Simulation summary

- hexagonal SrAg₅ (P6/mmm): r²SCAN highest phonon energy 25 meV
- Ni3Si (Pm-3m): r²SCAN highest phonon energy 44 meV
- Ta2Se (P4/nmm): PBEsol + SOC highest phonon energy 27 meV
- Cu7Ge (Fm-3m): r²SCAN highest phonon energy 31 meV
- hexagonal Nb₃S₄ (P6₃/m): r²SCAN highest phonon energy 50 meV
- tetragonal Nb₂Ni (I4/mcm): r²SCAN highest phonon energy 40 meV